DFT results

[r²SCAN+rVV10] F₂HO₄PZr (space group C2/m): unit-cell volume = 483.1 Å³, number of formula units Z = 4
[r²SCAN+SOC] BrCs₂Hg (space group Cmcm): unit-cell volume = 806.9 Å³, number of formula units Z = 4